vdW-DF-cx gives NaAsTe2 in R-3m, No. 166 a unit-cell volume (hexagonal axes) of 349.2 Å³ and a number of formula units Z of 3.
LDA predicts that L10 NiZn in P4/mmm has a unit-cell volume of 22.02 Å³ and a number of atoms in the cell of 2.
PBE0 gives RbAuCl4 in C2/c, No. 15 a unit-cell volume of 765.8 Å³, a number of atoms in the cell of 24 and a volume per atom of 31.91 Å³.
GGA-PBEsol predicts that CoCuBi3 in P6_3mc, No. 186 has a unit-cell volume (Z = 2) of 221.7 Å³.
PET-OMat-S+D3(BJ) (machine-learned potential) predicts that MgZnTe2 in P3m1, No. 156 has a unit-cell volume of 122.5 Å³ and a number of atoms in the cell of 4.
GGA-PBEsol predicts that YHfNO2 in I2_12_12_1, No. 24 has a unit-cell volume of 256.2 Å³ and a number of formula units Z of 4.
r²SCAN gives Hf2Ni3CuAl2 in P3m1, No. 156 a unit-cell volume of 115.2 Å³ and a number of formula units Z of 1.
r²SCAN gives CaMg4GeSb2 in R-3m a unit-cell volume (hexagonal axes, Z = 3) of 619.9 Å³ and a volume per atom of 25.83 Å³.